Computed values

Q: What does r²SCAN+U give for ULi$_{2}$KCl$_{6}$ in C2/c, monoclinic?
A: The formation energy relative to the convex hull is 68 meV per atom and the density ρ is 2.68 g/cm3.

Q: What does DFT-r2SCAN give for NbInMg$_{2}$N$_{4}$ in Pmn2$_{1}$, orthorhombic?
A: The formation energy relative to the convex hull is 34 meV per atom, the crystal binding energy relative to isolated atoms is 4.85 eV/atom and the density ρ is 4.73 g/cm3.

Q: What does r²SCAN+rVV10 give for BaNa$_{5}$Br$_{7}$ in Cmcm, orthorhombic?
A: The formation energy relative to the convex hull is 18 meV per atom, the crystal binding energy relative to isolated atoms is 3.36 eV/atom and the density ρ is 3.71 g/cm3.

Q: What does r²SCAN+U give for chromium oxide trifluoride in P4$_{1}$, tetragonal?
A: The formation energy relative to the convex hull is 165 meV per atom and the density ρ is 3.53 g/cm3.

Q: What does DFT-r2SCAN give for BaB$_{2}$TeO$_{6}$ in R$\bar{3}$, rhombohedral?
A: The formation energy relative to the convex hull is 136 meV per atom, the crystal binding energy relative to isolated atoms is 5.62 eV/atom, the density ρ is 4.59 g/cm3 and the formation energy with SOC is -2.236 eV/atom.

Task: estimate the r²SCAN+U result for MoV$_{2}$SiO$_{6}$ in P1, triclinic.
Answer: formation energy relative to the convex hull 107 meV per atom and density ρ 5.35 g/cm3

Q: What does DFT-r2SCAN give for MnLiP in P4/nmm, tetragonal?
A: The formation energy relative to the convex hull is 8 meV per atom, the crystal binding energy relative to isolated atoms is 3.49 eV/atom and the density ρ is 3.26 g/cm3.
Experiment gives it a density of 3.05 g/cm³ (MnLiP type, measured density).

Q: What does r²SCAN+rVV10 give for C$_{18}$H$_{13}$BF$_{2}$N$_{2}$O$_{3}$ in P$\bar{1}$, triclinic?
A: The formation energy relative to the convex hull is 272 meV per atom, the crystal binding energy relative to isolated atoms is 5.34 eV/atom and the density ρ is 1.60 g/cm3.

Task: estimate the r²SCAN+rVV10 result for Fr3H2Cl in P-3m1.
Answer: formation energy relative to the convex hull 22 meV per atom, density ρ 5.35 g/cm3 and formation energy with SOC -0.888 eV/atom

Task: estimate the r²SCAN+rVV10 result for ScK$_{2}$HCl$_{6}$ in C2/m, monoclinic.
Answer: formation energy relative to the convex hull 34 meV per atom, crystal binding energy relative to isolated atoms 3.68 eV/atom and density ρ 2.26 g/cm3

Q: What does r²SCAN+rVV10 give for C$_{5}$H$_{10}$ in P2$_{1}$/c, monoclinic?
A: The formation energy relative to the convex hull is 54 meV per atom, the crystal binding energy relative to isolated atoms is 4.29 eV/atom and the density ρ is 1.07 g/cm3.

Task: estimate the DFT-r2SCAN result for IrInBa$_{4}$O$_{8}$ in Cmmm, orthorhombic.
Answer: formation energy relative to the convex hull 0.0 meV per atom, crystal binding energy relative to isolated atoms 5.22 eV/atom, density ρ 7.13 g/cm3 and formation energy with SOC -2.346 eV/atom

Q: What does r²SCAN+rVV10 give for Ce$_{2}$LaNa$_{3}$Se$_{6}$ in C2/m, monoclinic?
A: The formation energy relative to the convex hull is 0.0 meV per atom, the crystal binding energy relative to isolated atoms is 4.68 eV/atom and the density ρ is 4.82 g/cm3.

Q: What does DFT-r2SCAN give for AgGdSeS in P2$_{1}$, monoclinic?
A: The formation energy relative to the convex hull is 17 meV per atom, the crystal binding energy relative to isolated atoms is 4.56 eV/atom and the density ρ is 6.56 g/cm3.

Task: estimate the DFT-r2SCAN result for CaNaOF in P4/mmm, tetragonal.
Answer: formation energy relative to the convex hull 57 meV per atom, crystal binding energy relative to isolated atoms 4.75 eV/atom and density ρ 3.10 g/cm3

Q: What does DFT-r2SCAN give for trirutile-type magnesium bismuthate?
A: The formation energy relative to the convex hull is 14 meV per atom, the crystal binding energy relative to isolated atoms is 3.98 eV/atom, the density ρ is 7.81 g/cm3 and the formation energy with SOC is -1.282 eV/atom.